First-principles data

Crystal	Symmetry	Functional	BEEF-vdW uncertainty in the adsorption energy of HCOO [eV]
AgGeAsSe(0001) slab	R3m, #160	the study of adsorption in BEEF-vdW (on RPBE's structures)	0.27